Calculated properties

Crystal; Space group; Functional; Remark; Result
Pd5Al6; P-3m1, #164; r2SCAN; -; "shear modulus of elasticity 58 GPa; E-modulus 153 GPa"
LaAs2O4I; P4/mmm, #123; SevenNet-0 (machine-learned potential); without LO-TO splitting; highest optical phonon frequency at Γ 525 cm^-1